DFT results

| formula | symmetry | theory | remark | electron effective mass m* [m₀] |
|---|---|---|---|---|
| C10H8F3LiN4O | P-1 | r²SCAN+rVV10 | - | 19.00 |
| K3Ho2ScTe6 | C2/m | r²SCAN+rVV10 | - | 0.59 |
| barium cadmium diphosphate (BaCdP2O7) | P-1 | r²SCAN | - | 0.56 |
| Pb4SnS5 | R-3m | r²SCAN | doubtful | 0.16 |